Within r2SCAN+rVV10, Na2ZrSnSe4 [P2/m] is found to have a ΔE_hull of 32 meV/atom, a cohesive energy Ec of 4.06 eV per atom, a density of states at the Fermi level of 0.08 per eV per atom, a Sommerfeld constant without mass enhancement of 1.52 mJ/(mol K²), a density ρ of 4.85 g cm⁻³ and a spin-orbit-corrected formation energy per atom of -1.242 eV per atom.